Calculated properties

EAM (force field) run on L12 AgPt3 finished: unit cell volume (Z = 1) = 60.25 Å³
r2SCAN+U run on BaCoF4 (#140) finished: unit cell volume = 400.1 Å³, number of atoms in the cell = 24
DFT-r2SCAN run on Ga2RhZr6 (#189) finished: unit cell volume = 183.2 Å³, number of formula units Z = 1
DFT-PBEsol run on Pt10NiPd (C2/m) finished: unit cell volume (Z = 2) = 355.3 Å³